Within r²SCAN+rVV10, a self-trapped hole polaron in cubic ordered AlSb0.75As0.25 (space group P-43m, no. 215) (remark: no self-trapped carrier was found) is found to have a polaron self-trapping energy of 0.00 eV.
Within r2SCAN, an excess electron self-trapped as a small polaron in rhombohedral BaZn3V2O8(OH)2 (space group R-3m, no. 166) (remark: By its imaginary polar vibration the perfect crystal would distort at 0 K, and these numbers are for the undistorted form) is found to have a polaron self-trapping energy of 0.83 eV, an energy level below the conduction band minimum of 1.99 eV, a lattice distortion energy of 1.13 eV and a hopping activation energy E_a of 0.40 eV.
Within r²SCAN+rVV10, an excess electron self-trapped as a small polaron in orthorhombic InSbS3 (space group Pnma, no. 62) (remark: no self-trapped carrier was found) is found to have a polaron self-trapping energy of 0.00 eV.
A self-trapped hole polaron in monoclinic NbSeCl3 (space group P2/c, no. 13) was studied in r²SCAN+rVV10, where its polaron self-trapping energy equals 0.14 eV, its trap level above the valence band edge equals 0.55 eV, its lattice distortion energy equals 0.41 eV and its hopping activation energy E_a equals 0.08 eV.
An excess electron self-trapped as a small polaron in tetragonal InPS4 (space group I-4, no. 82) was studied in r2SCAN, where its polaron self-trapping energy equals 0.51 eV, its energy level below the conduction band minimum equals 1.34 eV, its lattice distortion energy equals 0.83 eV and its hopping activation energy E_a equals 0.35 eV.
An excess electron self-trapped as a small polaron in tetragonal Cu2MgGeTe4 (space group I-42m, no. 121) was studied in r²SCAN+rVV10 (remark: no self-trapped carrier was found), where its polaron self-trapping energy equals 0.00 eV.
Within r²SCAN+rVV10, an excess electron self-trapped as a small polaron in orthorhombic MgSnAsP (space group I2_12_12_1, no. 24) (remark: no self-trapped carrier was found) is found to have a polaron self-trapping energy of 0.00 eV.